Calculated properties

cubic Ba4Mg6F19 in I23; DFT-r2SCAN; magnitude of C_Q(Mg): 1.22 MHz; highest Mg NQR frequency: 0.360 MHz
cubic HfRh3H in Pm-3m; DFT-r2SCAN; electronic density of states N(E_F) with SO coupling: 0.43 per eV per atom; SOC-corrected cohesive energy: 5.53 eV/atom